Formula; Space group; Theory; Result
CrCo5; #38; DFT (r2SCAN); magnetic moment at the Cr site -2.10 μB
TaV2S6; P-1; r²SCAN+rVV10; magnetic moment at the Ta site 0.03 μB
VWCo6; #187; DFT (r2SCAN); "magnetic moment at the V site -0.99 μB; magnetic moment at the W site -0.30 μB"
Ti3Fe20B6; #225; DFT (r2SCAN); magnetic moment at the B site -0.20 μB
PuTa3O10; #70; r²SCAN+U; magnetic moment at the Pu site 2.53 μB
Ni2Pd4Pt3; #12; DFT (r2SCAN); magnetic moment at the Ni site 1.18 μB
CaCu3Sn4O12; #204; DFT (r2SCAN); "magnetic moment at the Cu site 0.67 μB; magnetic moment at the O site 0.08 μB"
V3MnAl2; P4mm; DFT (r2SCAN); magnetic moment at the Mn site 3.14 μB